DFT results

cuprostibite (dicopper antimonide) was studied in PET-MAD (a learned potential that was trained on r2SCAN), at its own relaxed structure and not DFT's, where its volume of the unit cell (6 atoms) equals 96.84 Å³.
tetragonal gallium vanadate (GaVO4) (I41/a, #88) was studied in HISS, where its unit cell volume (Z = 4) equals 301.4 Å³.
Within GGA-PBEsol, monoclinic ZrTiGe2Si2 (C2, #5) is found to have a conventional cell volume of 190.1 Å³ and a number of formula units Z of 2.
Within SevenNet-0+D3(BJ) (machine-learned potential), orthorhombic Cu2InGaO4 (Pmma, #51) is found to have a cell volume V (16 atoms) of 201.0 Å³.
Within r2SCAN+rVV10, tetragonal Cs2Ag2CrS4 (P42/mcm, #132) is found to have a unit-cell volume of 484.2 Å³ and a number of atoms in the cell of 18.
Within PET-OMat-S (machine-learned potential), monoclinic Fe2Cu4AlIn7 (C2, #5) is found to have a unit cell volume (28 atoms) of 508.3 Å³.
cubic ZnCr2Te4 (Fd-3m, #227) was studied in PET-OMat-S (machine-learned potential), where its volume of the unit cell (56 atoms) equals 1496 Å³.
Within PET-OMAD-S (machine-learned potential), cubic antiperovskite Ca3NBi is found to have a volume of the conventional unit cell of 113.6 Å³ and a number of atoms in the cell of 5.
orthorhombic InGaTa4Te4 (Pbam, #55) was studied in r²SCAN, where its volume of the conventional unit cell equals 1084 Å³ and its number of formula units Z equals 4.
Within r2SCAN+rVV10, trigonal silicon diarsenide (SiAs2) (P-3, #147) is found to have a unit cell volume (Z = 8) of 532.8 Å³.
Within r²SCAN, monoclinic Fe3Au8 (C2/m, #12) is found to have a volume of the unit cell (22 atoms) of 359.2 Å³.
triclinic Ba2Ga2Al2Se3S5 (P1, #1) was studied in r²SCAN, where its conventional cell volume equals 381.3 Å³ and its number of formula units Z equals 1.
Within GGA-PBEsol, monoclinic Ir2Ni2GeSi3 (Pm, #6) is found to have a unit cell volume of 106.5 Å³ and a number of formula units Z of 1.
Ag2SiF6 (Fm-3m) was studied in HSE, where its cell volume V (Z = 4) equals 481.3 Å³.
orthorhombic In2Ga2P3Bi (Cmm2, #35) was studied in r²SCAN, where its cell volume (Z = 2) equals 409.8 Å³ and its volume per atom equals 25.61 Å³.
orthorhombic In3Ga2PSb4 (Imm2, #44) was studied in PET-MAD-S 1.6 (machine-learned potential), where its unit cell volume equals 610.2 Å³ and its number of formula units Z equals 2.
Within r2SCAN+U, cubic Rb2InHfV3O12 (P213, #198) is found to have a unit cell volume of 1240 Å³, a number of formula units Z of 4 and a volume per atom of 16.32 Å³.
Within r²SCAN, monoclinic V8Ga3 (C2/m, #12) is found to have a cell volume V (22 atoms) of 302.1 Å³.
Hf4Zr4CN (C2/m) was studied in r²SCAN, where its unit-cell volume equals 377.2 Å³ and its number of atoms in the cell equals 20.
monoclinic WMoSSe3 (Pm, #6) was studied in PET-OMat-S+D3(BJ) (machine-learned potential), where its cell volume equals 115.5 Å³ and its number of formula units Z equals 1.
Within GGA-PBEsol, wurtzite-stannite ZnAg2SiS4 is found to have a unit-cell volume of 322.1 Å³, a number of formula units Z of 2 and a volume per atom of 20.13 Å³.
Within r²SCAN, monoclinic MnFe2Co3Sn6 (P2/m, #10) is found to have a volume of the unit cell (Z = 1) of 216.6 Å³.
hexagonal WMoSe4 (P-6m2, #187) was studied in optB88-vdW, where its unit cell volume (6 atoms) equals 129.1 Å³.
monoclinic C9H6Cl3NO (P21/c, #14) was studied in r2SCAN+rVV10, where its unit cell volume equals 967.2 Å³, its number of atoms in the cell equals 80 and its volume per atom equals 12.09 Å³.